First-principles data

Bi<sub>2</sub>InGaO<sub>6</sub> (P-3m1) / SevenNet-l3i5 (machine-learned potential) / unit cell volume: 152.3 Å³ / number of formula units Z: 1 / volume per atom: 15.23 Å³
TiTaO<sub>3</sub> (Pmn2<sub>1</sub>) / r²SCAN+U / cell volume (Z = 2): 113.1 Å³ / volume per atom: 11.31 Å³
FeMo (Pm-3m) / EAM (force field) / cell volume (Z = 1): 27.28 Å³
NiPd<sub>2</sub> (P-3m1) / DFT (r2SCAN) / unit cell volume (3 atoms): 41.49 Å³ / volume per atom: 13.83 Å³
hexagonal GaTe (P63/mmc) / rVV10 / unit cell volume (8 atoms): 253.5 Å³
Rh5Ga2As (Pbam) / DFT (r2SCAN) / unit-cell volume: 223.0 Å³ / number of atoms in the cell: 16
Nb4Rh4As3P (Pm) / DFT (r2SCAN) / unit cell volume: 181.5 Å³ / number of formula units Z: 1 / volume per atom: 15.12 Å³
B<sub>3</sub>Al<sub>2</sub>P<sub>5</sub> (R3m) / PET-MAD-S 1.6 (machine-learned potential) / unit cell volume (hexagonal axes, 30 atoms): 447.3 Å³ / volume per atom: 14.91 Å³
Rb3Mg3CH3Cl8 (Pmm2) / r²SCAN+rVV10 / unit-cell volume: 371.5 Å³ / number of formula units Z: 1 / volume per atom: 20.64 Å³
In<sub>7</sub>N<sub>2</sub>P<sub>3</sub>As<sub>2</sub> (Imm2) / PW91 / volume of the unit cell: 679.0 Å³ / number of formula units Z: 2 / volume per atom: 24.25 Å³
La (Im-3m) / PBEsol+D3(BJ) / volume of the unit cell (2 atoms): 63.41 Å³ / volume per atom: 31.71 Å³
HfTaSe (P4/nmm) / DFT (r2SCAN) / unit-cell volume (Z = 2): 123.4 Å³
19H-SiC (P3m1) / WC / volume of the unit cell: 395.1 Å³ / number of formula units Z: 19
Cu3TaS4 (P-43m) / revTPSS / cell volume V: 148.9 Å³ / number of formula units Z: 1
cubic ZrAl<sub>3</sub> / DFT-PBEsol / unit-cell volume (4 atoms): 67.37 Å³ / volume per atom: 16.84 Å³
Ag2InAlTe4 (I-4) / PET-OMat-S+D3(BJ) (machine-learned potential) / volume of the conventional unit cell: 507.5 Å³ / number of atoms in the cell: 16
MgSc<sub>2</sub>N (P6<sub>3</sub>/mmc) / DFT (r2SCAN) / cell volume (Z = 2): 142.8 Å³
MnCdTe<sub>2</sub> (P-4m2) / DFT-PBEsol / unit cell volume: 128.4 Å³ / number of formula units Z: 1
Ga2Al3PN4 (R3m) / DFT (r2SCAN) / unit cell volume (hexagonal axes): 373.5 Å³ / number of formula units Z: 3
Fe<sub>3</sub>Pd<sub>4</sub>Au (Pmma) / DFT (r2SCAN) / unit cell volume (Z = 2): 230.6 Å³
W<sub>2</sub>VSi<sub>6</sub> (C222) / DFT-PBEsol / conventional cell volume (Z = 2): 234.7 Å³ / volume per atom: 13.04 Å³
AlB2-type LuB<sub>2</sub> (P6/mmm) / DFT (LDA) / cell volume (3 atoms): 31.78 Å³ / volume per atom: 10.59 Å³
orthorhombic GeS / rev-vdW-DF2 / unit cell volume (8 atoms): 167.3 Å³
Ca<sub>2</sub>Rh<sub>4</sub>InSn<sub>3</sub> (P-4m2) / DFT (r2SCAN) / volume of the conventional unit cell: 212.8 Å³ / number of atoms in the cell: 10